According to r2SCAN+rVV10 shifted to the HSE06 gap, C5H5N5 (P21/c) has a photon energy at which the direct absorption coefficient reaches 1 μm⁻¹ of 5.25 eV, a theoretical excess of the optical onset over the energy gap of 0.16 eV, a photon energy at which the direct absorption coefficient reaches 10 μm⁻¹ of 5.35 eV, a 589 nm absorption coefficient due to k-conserving transitions of 0.00 per μm and a maximum theoretical PV efficiency for a 0.5-micrometer-thick absorber (direct absorption only) of 0.0 %.
According to r2SCAN+U shifted to the HSE06 gap, FeAlF6 (P-31c, trigonal) has a photon energy at which the direct absorption coefficient reaches 1 μm⁻¹ of 5.56 eV, a theoretical excess of the optical onset over the energy gap of 0.01 eV, a photon energy at which the direct absorption coefficient reaches 10 μm⁻¹ of 5.69 eV, a 589 nm absorption coefficient due to k-conserving transitions of 0.00 per μm and a maximum theoretical PV efficiency for a 0.5-micrometer-thick absorber (direct absorption only) of 0.0 %.
According to r2SCAN+rVV10 shifted to the HSE06 gap, K3NpCl6 (R-3, rhombohedral) has a photon energy at which the direct absorption coefficient reaches 1 μm⁻¹ of 5.03 eV, a theoretical excess of the optical onset over the energy gap of 1.21 eV, a photon energy at which the direct absorption coefficient reaches 10 μm⁻¹ of 5.07 eV, a 589 nm absorption coefficient due to k-conserving transitions of 0.00 per μm and a maximum theoretical PV efficiency for a 0.5-micrometer-thick absorber (direct absorption only) of 0.0 %.
At the r2SCAN shifted to the HSE06 gap level, barium metastannate (C2/c, monoclinic) shows a photon energy at which the direct absorption coefficient reaches 1 μm⁻¹ of 4.41 eV, a theoretical excess of the optical onset over the energy gap of 0.29 eV, a photon energy at which the direct absorption coefficient reaches 10 μm⁻¹ of 5.28 eV, a 589 nm absorption coefficient due to k-conserving transitions of 0.00 per μm and a maximum theoretical PV efficiency for a 0.5-micrometer-thick absorber (direct absorption only) of 0.0 %.
According to r2SCAN+U+rVV10 shifted to the HSE06 gap, RbCoMoCl6 (C2, monoclinic) has a photon energy at which the direct absorption coefficient reaches 1 μm⁻¹ of 3.41 eV, a theoretical excess of the optical onset over the energy gap of 0.11 eV, a photon energy at which the direct absorption coefficient reaches 10 μm⁻¹ of 5.36 eV, a 589 nm absorption coefficient due to k-conserving transitions of 0.00 per μm and a maximum theoretical PV efficiency for a 0.5-micrometer-thick absorber (direct absorption only) of 1.1 %.
According to r2SCAN shifted to the HSE06 gap, Na2CdSi2S6 (Cc) has a photon energy at which the direct absorption coefficient reaches 1 μm⁻¹ of 4.21 eV, a theoretical excess of the optical onset over the energy gap of 0.11 eV, a photon energy at which the direct absorption coefficient reaches 10 μm⁻¹ of 4.64 eV, a 589 nm absorption coefficient due to k-conserving transitions of 0.00 per μm and a maximum theoretical PV efficiency for a 0.5-micrometer-thick absorber (direct absorption only) of 0.0 %.
At the r2SCAN shifted to the HSE06 gap + spin-orbit coupling level, SiS2-type beryllium diiodide shows a photon energy at which the direct absorption coefficient reaches 1 μm⁻¹ of 4.95 eV, a theoretical excess of the optical onset over the energy gap of 0.51 eV, a photon energy at which the direct absorption coefficient reaches 10 μm⁻¹ of 5.53 eV, a 589 nm absorption coefficient due to k-conserving transitions of 0.00 per μm and a maximum theoretical PV efficiency for a 0.5-micrometer-thick absorber (direct absorption only) of 0.0 %.
According to r2SCAN+U shifted to the HSE06 gap, Al2VO(BO3)2 (R32, rhombohedral) has a photon energy at which the direct absorption coefficient reaches 1 μm⁻¹ of 5.17 eV, a theoretical excess of the optical onset over the energy gap of 1.53 eV, a photon energy at which the direct absorption coefficient reaches 10 μm⁻¹ of 6.90 eV, a 589 nm absorption coefficient due to k-conserving transitions of 0.00 per μm and a maximum theoretical PV efficiency for a 0.5-micrometer-thick absorber (direct absorption only) of 0.0 %.
At the r2SCAN+rVV10 shifted to the HSE06 gap level, RbSCl3 (P-1) shows a photon energy at which the direct absorption coefficient reaches 1 μm⁻¹ of 3.80 eV, a theoretical excess of the optical onset over the energy gap of 0.39 eV, a photon energy at which the direct absorption coefficient reaches 10 μm⁻¹ of 4.72 eV, a 589 nm absorption coefficient due to k-conserving transitions of 0.00 per μm and a maximum theoretical PV efficiency for a 0.5-micrometer-thick absorber (direct absorption only) of 0.6 %.
At the r2SCAN+U shifted to the HSE06 gap level, Rb3Pb2NiF9 (P-3m1) shows a photon energy at which the direct absorption coefficient reaches 1 μm⁻¹ of 5.38 eV, a theoretical excess of the optical onset over the energy gap of 0.26 eV, a photon energy at which the direct absorption coefficient reaches 10 μm⁻¹ of 5.57 eV, a 589 nm absorption coefficient due to k-conserving transitions of 0.00 per μm and a maximum theoretical PV efficiency for a 0.5-micrometer-thick absorber (direct absorption only) of 0.0 %.
At the r2SCAN+rVV10 shifted to the HSE06 gap level, KAgBeCl4 (P21/m) shows a photon energy at which the direct absorption coefficient reaches 1 μm⁻¹ of 5.82 eV, a theoretical excess of the optical onset over the energy gap of 0.70 eV, a photon energy at which the direct absorption coefficient reaches 10 μm⁻¹ of 6.85 eV, a 589 nm absorption coefficient due to k-conserving transitions of 0.00 per μm and a maximum theoretical PV efficiency for a 0.5-micrometer-thick absorber (direct absorption only) of 0.0 %.
At the r2SCAN+U shifted to the HSE06 gap level, ilmenite-type sodium manganese trichloride shows a photon energy at which the direct absorption coefficient reaches 1 μm⁻¹ of 5.79 eV, a theoretical excess of the optical onset over the energy gap of 0.42 eV, a photon energy at which the direct absorption coefficient reaches 10 μm⁻¹ of 6.61 eV, a 589 nm absorption coefficient due to k-conserving transitions of 0.00 per μm and a maximum theoretical PV efficiency for a 0.5-micrometer-thick absorber (direct absorption only) of 0.0 %.
At the r2SCAN shifted to the HSE06 gap level, EuPdSbO6 (P-31c, trigonal) shows a photon energy at which the direct absorption coefficient reaches 1 μm⁻¹ of 2.86 eV, a theoretical excess of the optical onset over the energy gap of 0.02 eV, a photon energy at which the direct absorption coefficient reaches 10 μm⁻¹ of 2.92 eV, a 589 nm absorption coefficient due to k-conserving transitions of 0.00 per μm and a maximum theoretical PV efficiency for a 0.5-micrometer-thick absorber (direct absorption only) of 6.2 %.
According to r2SCAN shifted to the HSE06 gap, NaBeF3 (C2/c) has a photon energy at which the direct absorption coefficient reaches 1 μm⁻¹ of 9.68 eV, a theoretical excess of the optical onset over the energy gap of 0.14 eV, a photon energy at which the direct absorption coefficient reaches 10 μm⁻¹ of 10.59 eV, a 589 nm absorption coefficient due to k-conserving transitions of 0.00 per μm and a maximum theoretical PV efficiency for a 0.5-micrometer-thick absorber (direct absorption only) of 0.0 %.
According to r2SCAN+rVV10 shifted to the HSE06 gap, C6H5N3O2 (P212121, orthorhombic) has a photon energy at which the direct absorption coefficient reaches 1 μm⁻¹ of 2.84 eV, a theoretical excess of the optical onset over the energy gap of 0.24 eV, a photon energy at which the direct absorption coefficient reaches 10 μm⁻¹ of 2.84 eV and a 589 nm absorption coefficient due to k-conserving transitions of 0.00 per μm.
According to r2SCAN shifted to the HSE06 gap, LiYbP4O12 (C2/c) has a photon energy at which the direct absorption coefficient reaches 1 μm⁻¹ of 4.99 eV, a theoretical excess of the optical onset over the energy gap of 0.04 eV, a photon energy at which the direct absorption coefficient reaches 10 μm⁻¹ of 11.65 eV, a 589 nm absorption coefficient due to k-conserving transitions of 0.00 per μm and a maximum theoretical PV efficiency for a 0.5-micrometer-thick absorber (direct absorption only) of 0.0 %.